When Ni5SbTe2 (I4/mmm) is calculated with SG4, the electronic DOS in a window of about ±0.2 eV centered on the Fermi energy is 0.711 states/eV per atom.

When Va_Zn in kesterite Ag2ZnGeS4 (I-4) is calculated with r²SCAN with HSE06 band edges, the ε(2+/0) − Ev is 0.23 eV and the Ec − ε(2+/0) is 1.92 eV.

When RbCeHgSe3 (Cmcm) is calculated with HSE06, the computed band gap is 2.29 eV.

We ran PET-MAD-S 1.6 (machine-learned potential) on Sr4Ag4AsPBi2 (P3m1) (1/1 superlattice) and found that its atomic volume is 27.1 Å^3/atom.

When an indium oxide (100)/boron phosphide (100) stack is calculated with r²SCAN+rVV10, the minimum atom–atom distance between film and substrate is 1.29 Å.

We ran GGA-PBEsol on Zr3NbC2N2 (R-3m) and found that its electronic DOS in a window of about ±0.4 eV centered on the Fermi energy is 0.307 states/eV per atom.

We ran r²SCAN+rVV10 with dielectric-dependent hybrid r²SCAN band edges on the silver indium sulfide (110)/AlInP2(112) [zincblende (110)] interface, lattice match 2 (remark: not checked against measurements) and found that its band offset VBM(AgInS2) − VBM(AlInP2) is -0.38 eV and its band offset CBM(AgInS2) − CBM(AlInP2) is -0.99 eV.

We ran PBEsol+DMFT on a neutral Ni-on-S antisite in NiSO4 (Cmcm) (36-atom cell) (remark: not the ground state) and found that its max. long-lived d moment (PM state) is 1.837 μB and its largest equal-time local magnetic moment of any d shell is 1.889 μB.